Calculated properties

Compound  Symmetry  Case  Theory  Result
V3Au5  No. 38  -  PET-OMat-S (machine-learned potential)  lowest optical phonon at the zone centre (negative if imaginary) 39.72 cm⁻¹
K2MgSnS4  No. 121  -  r²SCAN+D3(BJ)-ATM  lowest optical phonon at the zone centre (negative if imaginary) 90.30 cm⁻¹; mean electronic relative permittivity 4.214; long-wavelength refractive index (mean over directions) 2.053; birefringence (extraordinary less ordinary index) 0.147
AlB2As3  No. 119  under 5 GPa pressure  GGA-PBEsol  lowest optical phonon at the zone centre (negative if imaginary) 91.49 cm⁻¹; lattice thermal conductivity across the c axis at 300 K 97.60 W/(m K)
CsCuF5  No. 12  in the unit cell of CsAgF5  r²SCAN  lowest optical phonon at the zone centre (negative if imaginary) 47.82 cm⁻¹
Pd2CuIn  I4/mmm  -  PET-OMat-S (machine-learned potential)  lowest optical phonon at the zone centre (negative if imaginary) 112.7 cm⁻¹
ZrWGe  No. 139  -  MACE-MPA-0 (machine-learned potential)  lowest optical phonon at the zone centre (negative if imaginary) 94.97 cm⁻¹
ordered BaAs0.5P3.5  No. 1  -  GGA-PBEsol  lowest optical phonon at the zone centre (negative if imaginary) 48.97 cm⁻¹
bismuth tellurobromide  No. 11  -  rVV10  lowest optical phonon at the zone centre (negative if imaginary) 26.77 cm⁻¹
Ba2Ag2AsP  P-6m2  -  PET-MAD-S 1.6 (machine-learned potential)  lowest optical phonon at the zone centre (negative if imaginary) 69.07 cm⁻¹
TiNb2CN2  I4/mmm  -  GGA-PBEsol  lowest optical phonon at the zone centre (negative if imaginary) 135.5 cm⁻¹
Fe5CoPt4  No. 65  -  SevenNet-l3i5 (machine-learned potential)  lowest optical phonon at the zone centre (negative if imaginary) -35.38 cm⁻¹
Ge7C3  No. 44  -  PET-MAD-S 1.6 (machine-learned potential)  lowest optical phonon at the zone centre (negative if imaginary) 64.67 cm⁻¹
AgAsO3  No. 12  -  GGA-PBEsol  lowest optical phonon at the zone centre (negative if imaginary) 56.87 cm⁻¹
ordered Ta0.5Nb0.5MoC  No. 156  -  MACE-MPA-0 (machine-learned potential)  lowest optical phonon at the zone centre (negative if imaginary) 64.69 cm⁻¹
SrThCl6  R-3  +2.25% shear strain between [11-20] and [0001]  GGA-PBEsol  lowest optical phonon at the zone centre (negative if imaginary) 47.17 cm⁻¹; mean electronic relative permittivity 2.951; long-wavelength refractive index (mean over directions) 1.718
W  P6/mmm  -  LDA  lowest optical phonon at the zone centre (negative if imaginary) -199.4 cm⁻¹